LaAlIn2O6 [R-3] by DFT-PBEsol => computed bandgap 2.6 eV
MgZnS2 [P3m1] by DFT-PBEsol => lowest ω_opt(Γ) (< 0 if imaginary) 71.16 cm⁻¹, Tr(κ_L)/3 at room temperature 14.98 W/(m K), κ_lat ⊥ c at room temperature 16.18 W/(m K), c-axis phonon thermal conductivity κ_ph at room temperature 12.58 W/(m K), average lattice thermal conductivity of the isotopically pure crystal at room temperature 15.58 W/(m K)